DFT results

Ag₂Nb(S₂)(P₂S₆) (Pnma) was studied in BLYP, where its unit cell volume (104 atoms) equals 2532 Å³.
Within r²SCAN+rVV10, arsenic (P-3m1) is found to have a unit cell volume of 214.3 Å³ and a number of atoms in the cell of 9.